DFT results

A substitutional F impurity at the O site in mullite-type Bi$_2$Al$_4$O$_9$ (4g site at (0.14, 0.07, 0)) was studied in r2SCAN with HSE06 band edges (remark: further charges may be stable), where its emission linewidth at 300 K for hole capture by the 0 charge state equals 0.64 eV. A substitutional C impurity at the N site in β-SrNH was studied in r2SCAN with HSE06 band edges, where its emission linewidth at 300 K for hole capture by the -1 charge state equals 0.50 eV. Within r2SCAN with HSE06 band edges, an As-on-Ga antisite in CuPt-ordered Ga$_{0.5}$Al$_{0.5}$As is found to have an emission linewidth at 300 K for hole capture by the 0 charge state of 0.21 eV. Within r2SCAN with HSE06 band edges, a substitutional N impurity at the O site in c-In$_2$O$_3$ is found to have an emission linewidth at 300 K for hole capture by the -1 charge state of 0.52 eV. O on F's site in perovskite KMgF3 (space group Pm-3m) was studied in r2SCAN with HSE06 band edges, where its emission linewidth at 300 K for hole capture by the -1 charge state equals 0.79 eV. Within r2SCAN with HSE06 band edges, a substitutional Li impurity at the Ca site in CaAl$_2$O$_4$ (space group P2$_1$/m) (remark: further charges may be stable) is found to have a spectral width of the emission at T = 300 K (e⁻ capture, initial q = 0) of 0.76 eV. Within r2SCAN with HSE06 band edges, a substitutional Ni impurity at the Sc site in BiSc(BO$_3$)$_2$ (space group R-3) is found to have a spectral width of the emission at T = 300 K (e⁻ capture, initial q = 0) of 0.69 eV. A Si-on-Zn antisite in Ba$_2$ZnSi$_2$O$_7$ (space group C2/c) was studied in r2SCAN with HSE06 band edges (remark: further charges may be stable), where its emission linewidth at 300 K for hole capture by the 0 charge state equals 0.87 eV. A substitutional N impurity at the S site in KBi$_2$CuS$_4$ (space group Cmc2$_1$) (position 4a, x/a = 0, y/b = 0.27, z/c = 0.64) was studied in r2SCAN with HSE06 band edges (remark: further charges may be stable), where its spectral width of the emission at T = 300 K (e⁻ capture, initial q = 0) equals 0.37 eV. Within r2SCAN+rVV10 with HSE06 band edges, a native Sn interstitial in TiSnO$_3$ (space group P2$_1$/m) (remark: further charges may be stable) is found to have a spectral width of the emission at T = 300 K (e⁻ capture, initial q = +4) of 0.43 eV. Within r2SCAN+rVV10 with HSE06 band edges, a substitutional K impurity at the Ba site in Ba$_2$AsSe$_3$Br (space group Pnma) (multiplicity 4, Wyckoff letter c, fractional position 0.13, 0.25, 0.14) (remark: further charges may be stable) is found to have a spectral width of the emission at T = 300 K (e⁻ capture, initial q = 0) of 0.36 eV. A substitutional N impurity at the S site in SrSbS$_2$F (space group P-1) (Wyckoff position 2i (0.16, 0.38, 0.38)) was studied in r2SCAN+rVV10 with HSE06 band edges, where its emission linewidth at 300 K for hole capture by the -1 charge state equals 0.38 eV.